Computed values

According to DFT (PBE), Pt5Al2Si [Pbam] has a density of 14.79 g/cm³, a cohesive energy of 5.67 eV/atom and a states at Fermi level of 0.40 per eV per atom.
At the r²SCAN+rVV10 level, Li2CdAs2 [P63mc] shows a density of 4.46 g/cm³, an energy above competing phases of 139 meV/atom, a cohesive energy of 2.57 eV/atom and a states at Fermi level of 0.21 per eV per atom.
According to r2SCAN meta-GGA, cubic BaZrO3 [Pm-3m] has a density of 6.17 g/cm³, an energy above competing phases of -52 meV/atom and a cohesive energy of 6.83 eV/atom. Experimentally, it has a density of 6.26 g/cm³ (pycnometry).
According to r2SCAN meta-GGA, RuH3 [Pm-3m] has a density of 7.84 g/cm³, an energy above competing phases of 309 meV/atom, a cohesive energy of 3.02 eV/atom and a states at Fermi level of 0.34 per eV per atom.
According to r2SCAN meta-GGA, As$_{5}$Ga$_{5}$Na$_{6}$O$_{3}$ [R3m] has a density of 4.19 g/cm³, an energy above competing phases of 21 meV/atom and a cohesive energy of 3.28 eV/atom.
According to r2SCAN meta-GGA, ZrNiH3 [Cmcm] has a density of 6.45 g/cm³, an energy above competing phases of -99 meV/atom, a cohesive energy of 3.95 eV/atom and a states at Fermi level of 0.25 per eV per atom.
According to r²SCAN+rVV10, PTa$_{4}$Te$_{4}$ [Pmmn] has a density of 9.46 g/cm³, an energy above competing phases of 437 meV/atom, a cohesive energy of 5.34 eV/atom and a states at Fermi level of 0.52 per eV per atom.
At the DFT (PBE) level, CaAc2Sb4 [P-4m2] shows a density of 6.49 g/cm³, an energy above competing phases of 69 meV/atom, a cohesive energy of 3.76 eV/atom and a states at Fermi level of 0.29 per eV per atom.